Computed values

DFT-PBEsol gives CSiY3 (space group Pm-3m) a unit cell volume of 107.0 Å³ and a number of formula units Z of 1.

DFT-r2SCAN gives Ag3GaSr2 (space group Fmmm) a unit cell volume of 1272 Å³ and a number of formula units Z of 8.

HSE06+D3 gives In2SbAs (space group P-4m2) a unit cell volume of 121.1 Å³ and a number of formula units Z of 1.

r2SCAN+U predicts that Cr16O23 (space group C2) has a unit cell volume of 773.8 Å³ and a number of atoms in the cell of 78.

SevenNet-0 (machine-learned potential) predicts that In2Li2N8Nb3Ta (space group C222) has a unit cell volume (32 atoms) of 352.0 Å³.

CHGNet 0.3.0 (machine-learned potential) gives θ-tantalum(III) nitride a unit cell volume (2 atoms) of 21.83 Å³ and a volume per atom of 10.91 Å³.

PET-OMat-S (machine-learned potential) gives Ba2FeTaO6 (barium iron tantalate) (space group P4/mmm) a unit cell volume (10 atoms) of 138.8 Å³.

DFT-PBE predicts that MgSSeSn (space group R3m) has a unit cell volume (hexagonal axes, Z = 3) of 279.7 Å³.

PET-OMat-S (machine-learned potential) gives Fe (elemental iron) (space group Fm-3m) a unit cell volume (4 atoms) of 41.31 Å³.

DFT-HSE06 predicts that AlGa2P2Sb (space group Imm2) has a unit cell volume (12 atoms) of 277.0 Å³.

DFT-r2SCAN gives NaCu5S3 (space group Cmcm) a unit cell volume (Z = 4) of 602.3 Å³ and a volume per atom of 16.73 Å³.

DFT-PBEsol predicts that SmScSi (space group I4/mmm) has a unit cell volume of 282.3 Å³ and a number of atoms in the cell of 12.

DFT-PBE gives FeHfO6Ta (space group P42nm) a unit cell volume (18 atoms) of 214.4 Å³.

r2SCAN+rVV10 predicts that half-Heusler zirconium nickel stannide (space group F-43m) has a unit cell volume (12 atoms) of 226.3 Å³.

DFT-HSE06 predicts that AgInO8S2 (space group C2/m) has a unit cell volume (24 atoms) of 347.7 Å³.

r2SCAN+rVV10 gives Ta3Co4Ge2Si2 (space group Immm) a unit cell volume of 287.8 Å³ and a number of formula units Z of 2.